{"compound": "monoclinic AlGa3In2Sb2As4", "space_group": "Cm, no. 8", "method": "PBE+D3(BJ)", "conventional cell volume (24 atoms) [Å³]": 643.4}
{"compound": "cubic PtLi2Sb", "space_group": "F-43m, no. 216", "method": "LDA", "cell volume V (16 atoms) [Å³]": 240.7}
{"compound": "Ni9SiTe2", "space_group": "P4mm", "method": "r²SCAN", "cell volume V [Å³]": 170.8, "number of atoms in the cell": 12}
{"compound": "orthorhombic Nb3HfO8", "space_group": "Immm, no. 71", "method": "PBE", "unit cell volume [Å³]": 293.1, "number of formula units Z": 2}
{"compound": "orthorhombic VTiO4", "space_group": "Pmc21, no. 26", "method": "LDA", "cell volume V [Å³]": 182.0, "number of atoms in the cell": 12, "volume per atom [Å³]": 15.17}
{"compound": "trigonal Be2NaRbAs2", "space_group": "P-3m1, no. 164", "method": "r²SCAN", "unit cell volume [Å³]": 128.7, "number of atoms in the cell": 6, "volume per atom [Å³]": 21.45}
{"compound": "orthorhombic Ni3Ta", "space_group": "Pmmn, no. 59", "method": "r²SCAN", "cell volume V (8 atoms) [Å³]": 95.91}
{"compound": "monoclinic Cu4Sr4Si3Ge5", "space_group": "Cm, no. 8", "method": "r²SCAN", "unit cell volume [Å³]": 644.4, "number of atoms in the cell": 32}
{"compound": "AlBP2", "space_group": "P-4m2", "method": "LDA", "cell volume [Å³]": 61.65, "number of formula units Z": 1}
{"compound": "orthorhombic PbSr3Se4", "space_group": "Pmmm, no. 47", "method": "PET-OMat-S (machine-learned potential)", "unit cell volume (Z = 1) [Å³]": 248.5}
{"compound": "Cu2P4S11", "space_group": "C2", "method": "r²SCAN", "cell volume (Z = 2) [Å³]": 721.5}
{"compound": "Nb2Si", "space_group": "P6222", "method": "r²SCAN", "unit cell volume [Å³]": 293.4, "number of atoms in the cell": 18}
{"compound": "orthorhombic FeLi2H7", "space_group": "Fmm2, no. 42", "method": "r²SCAN", "volume of the unit cell (Z = 4) [Å³]": 299.6, "volume per atom [Å³]": 7.490}
{"compound": "rhombohedral BiCuSr", "space_group": "R3m, no. 160", "method": "PBEsol", "unit-cell volume (hexagonal axes) [Å³]": 494.9, "number of formula units Z": 6}
{"compound": "tetragonal Cd4S2SeTe", "space_group": "P4mm, no. 99", "method": "LDA", "volume of the conventional unit cell [Å³]": 177.7, "number of formula units Z": 1, "volume per atom [Å³]": 22.21}
{"compound": "hexagonal ScTe (scandium monotelluride)", "space_group": "P63/mmc, no. 194", "method": "r²SCAN", "unit cell volume [Å³]": 203.4, "number of formula units Z": 4}
{"compound": "orthorhombic Zn3Lu2Si", "space_group": "Fmmm, no. 69", "method": "HISS", "volume of the conventional unit cell (48 atoms) [Å³]": 893.4}
{"compound": "rhombohedral Rh2O3 (rhodium sesquioxide)", "space_group": "R-3c, no. 167", "method": "MACE-MPA-0+D3(BJ) (machine-learned potential)", "volume of the conventional unit cell (hexagonal axes) [Å³]": 322.3, "number of atoms in the cell": 30}
{"compound": "rutile rhodium dioxide", "method": "r²SCAN", "volume of the unit cell [Å³]": 62.40, "number of formula units Z": 2}
{"compound": "cubic AlSr2GeO6", "space_group": "Fm-3m, no. 225", "method": "PBEsol", "volume of the unit cell [Å³]": 438.0, "number of atoms in the cell": 40}
{"compound": "cubic Ga3Ca", "space_group": "Pm-3m, no. 221", "method": "HSE06", "cell volume [Å³]": 81.06, "number of formula units Z": 1, "volume per atom [Å³]": 20.26}
{"compound": "Ca8Sn2Te9", "space_group": "R-3m", "method": "r²SCAN", "cell volume (hexagonal axes) [Å³]": 1921, "number of formula units Z": 3}
{"compound": "tetragonal Cr2VTa5", "space_group": "I4/mmm, no. 139", "method": "r²SCAN", "conventional cell volume (Z = 2) [Å³]": 253.2, "volume per atom [Å³]": 15.83}
{"compound": "rhombohedral Cu5Co2", "space_group": "R-3m, no. 166", "method": "EAM (force field)", "unit cell volume (hexagonal axes) [Å³]": 244.3, "number of atoms in the cell": 21}
{"compound": "hexagonal Ga9Cr2Ca", "space_group": "P6/mmm, no. 191", "method": "PBE", "unit cell volume [Å³]": 208.6, "number of atoms in the cell": 12}
{"compound": "tetragonal MoFeMn8Ti10", "space_group": "I4/mmm, no. 139", "method": "r²SCAN", "remark": "doubtful: the cells may be in different spin or electronic states, so their differences needn't come from the stated change", "cell volume V [Å³]": 529.0, "number of formula units Z": 2}
{"compound": "AlB2N3", "space_group": "I-4m2", "method": "r²SCAN", "cell volume V (Z = 2) [Å³]": 87.49}
{"compound": "Mg4SnO5", "space_group": "P21/c", "method": "r²SCAN+rVV10", "unit-cell volume (80 atoms) [Å³]": 937.6, "volume per atom [Å³]": 11.72}
{"compound": "cubic Ti2Ta", "space_group": "Fd-3m, no. 227", "method": "MACE-MPA-0 (machine-learned potential)", "volume of the conventional unit cell (24 atoms) [Å³]": 409.7}
{"compound": "Hg6TaTe4F9", "space_group": "P3m1", "method": "r²SCAN", "unit cell volume [Å³]": 523.6, "number of formula units Z": 1, "volume per atom [Å³]": 26.18}
{"compound": "CrB-type NiPr", "method": "OFR2", "unit cell volume (8 atoms) [Å³]": 172.9}
{"compound": "cubic InAgLi2", "space_group": "F-43m, no. 216", "method": "r²SCAN", "unit cell volume [Å³]": 280.2, "number of formula units Z": 4}